Computed values

## Ti3RhPd2 [#47]
r2SCAN results
remark: metallic, and in good metals electrons carry most of the heat
bulk over shear modulus: 3.01
longitudinal sound speed: 5.49 km/s
transverse sound speed: 2.64 km/s
mean sound speed: 2.96 km/s
Debye temperature: 356 K
minimum lattice thermal conductivity: 0.98 W/(m K)

## Ni8Sb [#139]
r2SCAN results
remark: metallic, and in good metals electrons carry most of the heat
bulk over shear modulus: 2.40
longitudinal sound speed: 5.70 km/s
transverse sound speed: 2.95 km/s
mean sound speed: 3.30 km/s
Debye temperature: 437 K
minimum lattice thermal conductivity: 1.3 W/(m K)

## Zn2NF [#122]
r2SCAN results
bulk over shear modulus: 5.22
longitudinal sound speed: 4.77 km/s
transverse sound speed: 1.87 km/s
mean sound speed: 2.11 km/s
Debye temperature: 267 K
minimum lattice thermal conductivity: 0.85 W/(m K)

## AgAlTe2 [#31]
r2SCAN+rVV10 results
bulk over shear modulus: 2.98
longitudinal sound speed: 3.49 km/s
transverse sound speed: 1.68 km/s
mean sound speed: 1.89 km/s
Debye temperature: 180 K
minimum lattice thermal conductivity: 0.39 W/(m K)

## Mn5W(PO4)6 [#1]
r2SCAN+U results
bulk over shear modulus: 2.59
longitudinal sound speed: 6.31 km/s
transverse sound speed: 3.19 km/s
mean sound speed: 3.58 km/s
Debye temperature: 457 K
minimum lattice thermal conductivity: 1.3 W/(m K)

## ScZrCo2 [#225]
r2SCAN results
remark: metallic, and in good metals electrons carry most of the heat
bulk over shear modulus: 1.68
longitudinal sound speed: 5.76 km/s
transverse sound speed: 3.32 km/s
mean sound speed: 3.69 km/s
Debye temperature: 436 K
minimum lattice thermal conductivity: 1.1 W/(m K)

## BiMnIn2Se6 [#15]
r2SCAN+rVV10 results
remark: metallic, and in good metals electrons carry most of the heat
bulk over shear modulus: 3.56
longitudinal sound speed: 3.37 km/s
transverse sound speed: 1.53 km/s
mean sound speed: 1.72 km/s
Debye temperature: 171 K
minimum lattice thermal conductivity: 0.40 W/(m K)

## La7Ta3W4O30 [P-1]
r2SCAN results
bulk over shear modulus: 2.07
longitudinal sound speed: 5.17 km/s
transverse sound speed: 2.80 km/s
mean sound speed: 3.12 km/s
Debye temperature: 393 K
minimum lattice thermal conductivity: 1.1 W/(m K)